DFT results

With rev-vdW-DF2, we obtain for Hf1 S1 Se1 (Cm) a V/N of 23.5 Å^3/atom.
With DFT-r2SCAN, we obtain for Al2 Pr1 Zn2 (I4/mmm) a ħω_p of 4.90 eV, a Fermi-surface rms average of v_F of 7.97 ×10⁵ m/s, a figure of merit ρ_0λ of 17.7 ×10⁻¹⁶ Ω m², a plasma frequency along the direction where it is lowest of 3.81 eV, a maximum Drude plasma frequency of 5.35 eV and a figure of merit ρλ along the optimal transport axis of 15.8 ×10⁻¹⁶ Ω m².
With DFT-r2SCAN, we obtain for F5 K2 Pd1 (P4/mmm) a ΔH_f of -2.33 eV per atom.
Calculations on Ni1 W2 (Cmmm) with DFT-r2SCAN yield a volumetric mass density of 16.76 g/cm3, a mean nearest-neighbour distance of 2.631 Å, a unit-cell edge length a of 3.829 Å, a cell parameter along the b axis of 11.65 Å, a lattice parameter c of 3.787 Å and an average Ni-site bond length (8 nearest neighbors) of 2.647 Å.